According to Boltzmann equation in r2SCAN, delafossite CuAlO2 in No. 166 (temperature: 300) has a r2SCAN BTE mode-averaged phonon linewidth normalized by frequency at 300 K of 1.96 % and a r2SCAN BTE coherent share of κ_lat at 300 K of 0.25 %.

According to Boltzmann equation in r2SCAN+rVV10, W7MoSe16 in P-6m2 has a r2SCAN BTE mode-averaged phonon linewidth normalized by frequency at 300 K of 0.22 % and an average κ_lat (r2SCAN+vdW, 300 K) of 32.4 W m-1 K-1.

At the Boltzmann equation in r2SCAN level, Cs2TlSc(BO3)2 in P21 (temperature: 300) shows a r2SCAN BTE mode-averaged phonon linewidth normalized by frequency at 300 K of 12.64 %.

At the Boltzmann equation in r2SCAN+rVV10 level, tetragonal AuAlTe2 in No. 122 (temperature: 300) shows a r2SCAN BTE mode-averaged phonon linewidth normalized by frequency at 300 K of 12.91 %.

At the Boltzmann equation in r2SCAN level, trigonal CaGeN in No. 164 (temperature: 300, grain: 20) shows a r2SCAN BTE mode-averaged phonon linewidth normalized by frequency at 300 K of 0.82 % and a r2SCAN BTE coherent share of κ_lat at 300 K of 0.78 %.